Computed values

compound  space group  theory  adsorption energy of CO by r2SCAN [eV]
WRu5(11-21) surface  P-62m  DFT (r2SCAN)  -2.51